Calculated properties

1. Co2Si (dicobalt silicide) [Amm2, No. 38]: DFT-r2SCAN unit cell volume (Z = 6) 192.6 Å³
2. LaYSi2 [I41md]: DFT-r2SCAN conventional cell volume (Z = 4) 385.0 Å³
3. SrZnO2 (strontium zinc oxide) [R-3m, No. 166]: DFT-PBEsol volume of the unit cell (hexagonal axes) 221.1 Å³, number of formula units Z 3, volume per atom 18.42 Å³
4. BaO12Sr3Zr4 [P-42m, No. 111]: DFT-PBEsol unit cell volume 278.9 Å³, number of atoms in the cell 20, volume per atom 13.95 Å³
5. Fe2GeSiY [I4mm, No. 107]: DFT-HSE06 (remark: doubtful) unit cell volume (10 atoms) 156.8 Å³
6. double perovskite Ba2NbO6Sc: PET-OMat-S (machine-learned potential) unit-cell volume (40 atoms) 578.7 Å³
7. Ga2MoTi8 [Immm, No. 71]: DFT-r2SCAN cell volume V 369.6 Å³, number of atoms in the cell 22, volume per atom 16.80 Å³
8. Ga15PbSnSb15 [Cm]: r2SCAN+rVV10 conventional cell volume 1860 Å³, number of formula units Z 2
9. NiPdTi2 [Pm, No. 6]: EAM (force field) (remark: doubtful) cell volume (4 atoms) 62.44 Å³
10. C (carbon) [I4/mmm, No. 139]: rev-vdW-DF2 unit-cell volume (4 atoms) 28.33 Å³
11. BeSeTeZn [Pmm2, No. 25]: PBE+D3(BJ) conventional cell volume 88.98 Å³, number of atoms in the cell 4, volume per atom 22.25 Å³
12. CuO3V [Cmcm, No. 63]: DFT-HSE06 cell volume V 285.0 Å³, number of atoms in the cell 20
13. In9Ni4Pr11 [Cmmm, No. 65]: DFT-PBE unit cell volume (48 atoms) 1273 Å³
14. CHf2N [C2/m, No. 12]: MACE-MPA-0 (machine-learned potential) cell volume V (Z = 6) 291.2 Å³, volume per atom 12.13 Å³
15. BaLaO6SrTa [R3, No. 146]: DFT (LDA) cell volume V (hexagonal axes, Z = 3) 453.0 Å³, volume per atom 15.10 Å³
16. AuGdMg [P-62m, No. 189]: r2SCAN+rVV10 unit-cell volume (Z = 3) 205.0 Å³
17. PdTe2V [Pmna, No. 53]: r2SCAN+rVV10 unit cell volume (16 atoms) 377.3 Å³
18. NSiTi2 [P6_3/mmc, No. 194]: DFT-r2SCAN cell volume V (Z = 2) 97.84 Å³
19. Ca2O5Te [P2_1/c, No. 14]: DFT-r2SCAN cell volume (Z = 4) 419.8 Å³
20. AgFrS [Cmcm, No. 63]: DFT-PBEsol unit cell volume 445.8 Å³, number of formula units Z 4, volume per atom 37.15 Å³
21. Al2SeTe3Zn [P1, No. 1]: SG4 cell volume 196.4 Å³, number of formula units Z 1
22. AlBeC2Th [P3m1, No. 156]: vdW-DF-cx cell volume V (Z = 1) 62.70 Å³, volume per atom 12.54 Å³
23. B4Ce3Co11 [P6/mmm, No. 191]: DFT-r2SCAN volume of the conventional unit cell 214.6 Å³, number of atoms in the cell 18
24. double perovskite Ba2O6ScTa: DFT-PBEsol unit cell volume 551.2 Å³, number of formula units Z 4
25. Sc2CN [P4/mmm]: DFT (LDA) volume of the conventional unit cell 45.80 Å³, number of formula units Z 1
26. F6LuNa3 [P-1, No. 2]: DFT-r2SCAN cell volume V 267.2 Å³, number of formula units Z 2
27. SSbY [P4/nmm, No. 129]: DFT-r2SCAN volume of the unit cell 143.5 Å³, number of atoms in the cell 6
28. MoReSe5TeV [Cm, No. 8]: r2SCAN+D3(BJ) unit cell volume (18 atoms) 380.2 Å³
29. NaMg2InSe4 [I-42m]: DFT-r2SCAN conventional cell volume 451.1 Å³, number of formula units Z 2
30. Bi4GeSnTe8 [P2/m, No. 10]: r2SCAN+rVV10 unit cell volume (14 atoms) 466.7 Å³
31. Li2Se2 [R-3m]: r2SCAN+D4 unit cell volume (hexagonal axes, Z = 3) 273.8 Å³
32. BeF4Hg [Cmcm, No. 63]: DFT-HSE06 volume of the conventional unit cell 343.4 Å³, number of atoms in the cell 24, volume per atom 14.31 Å³